Calculated properties

[DFT-r2SCAN] ScHf4TaSi4 (space group P4/mnc): mean energy for a set of vacant lattice sites = 2.94 eV
[DFT-r2SCAN] Mn5Co6Ge (space group Immm): mean energy for a set of vacant lattice sites = 1.75 eV
[DFT-r2SCAN] AuCu3-type GdSn3: mean energy for a set of vacant lattice sites = 0.20 eV
[DFT-r2SCAN] Ni7Si2 (space group P-31m): mean energy for a set of vacant lattice sites = 1.27 eV